InGa3Al2As2Sb4 [P1] by r²SCAN -> cell volume 334.0 Å³, number of atoms in the cell 12
ZnGa$_6$ [R$\bar{3}$] by r²SCAN -> cell volume (hexagonal axes, Z = 3) 369.4 Å³
Mg2Zn5S4Se3 [R3m] by GGA-PBEsol -> cell volume (hexagonal axes) 903.4 Å³, number of atoms in the cell 42, volume per atom 21.51 Å³
rock-salt scandium nitride by GGA-PBE -> cell volume (8 atoms) 91.89 Å³
WO3 [P4/nmm] by PET-MAD-S 1.6 (machine-learned potential) -> cell volume 111.1 Å³, number of atoms in the cell 8
In$_2$GaAl$_2$N$_5$ [I$\bar{4}$m2] by PET-OMAD-S (machine-learned potential) -> cell volume (20 atoms) 250.3 Å³
AsAl$_3$N$_4$ [P$\bar{4}$3m] by LDA -> cell volume (Z = 1) 90.85 Å³
Ag [Fm-3m] by GGA-PBEsol -> cell volume (4 atoms) 66.48 Å³
HfTi$_3$Ge$_2$C$_6$ [P3m1] by PET-MAD-S 1.6+D3(BJ) (machine-learned potential) -> cell volume 156.7 Å³, number of formula units Z 1
La$_2$ZrSn$_2$ [Immm] by GGA-PBEsol -> cell volume (10 atoms) 291.5 Å³
CdZnTe2 [R3m] by revTPSS -> cell volume (hexagonal axes) 380.9 Å³, number of formula units Z 3
Mg3BeAl8O16 [P63mc] by r²SCAN -> cell volume 511.8 Å³, number of atoms in the cell 56
PZT 75/25 [Pm] by HSE -> cell volume (20 atoms) 282.8 Å³
Y$_3$GaN [Pm$\bar{3}$m] by optB86b-vdW -> cell volume 104.8 Å³, number of atoms in the cell 5
Pb$_2$HfTiO$_6$ [Imm2] by PBE+U -> cell volume 273.7 Å³, number of formula units Z 2, volume per atom 13.69 Å³
BaReO3Cl3 [P31c] by r²SCAN+rVV10 -> cell volume 374.9 Å³, number of formula units Z 2